According to r²SCANh, SrCu2SiSe4 (space group I222) has a unit-cell volume (16 atoms) of 377.3 Å³.
At the r²SCAN+rVV10 level, LiBiO2 (space group Ibam) shows a unit cell volume (Z = 8) of 447.7 Å³.
At the GGA-PBEsol level, Ag2 Ga1 S4 Sc1 (space group I-4, #82) shows a unit-cell volume (Z = 2) of 353.2 Å³.
At the GGA-PBE level, SnSi3 (space group P-4m2) shows a volume of the unit cell of 96.05 Å³ and a number of atoms in the cell of 4.
According to r2SCAN meta-GGA, Co1 Ni1 Y1 (space group Imma, #74) has a unit cell volume of 184.0 Å³ and a number of atoms in the cell of 12.
At the GGA-PBEsol level, S1 Se1 Y2 (space group R3m, #160) shows a volume of the conventional unit cell (hexagonal axes) of 262.2 Å³, a number of formula units Z of 3 and a volume per atom of 21.85 Å³.
According to PET-MAD-S 1.6+D3(BJ) (machine-learned potential), bismuth telluride (space group R-3m, #166) has a volume of the conventional unit cell (hexagonal axes) of 525.1 Å³ and a number of formula units Z of 3.
At the r2SCAN meta-GGA level, Cd2 In1 Rh3 (space group P4/mmm, #123) shows a cell volume (Z = 1) of 97.79 Å³.